With DFT-r2SCAN, we obtain for CsWO2F3 in Imma a magnetization M of 0.00 μ_B/atom.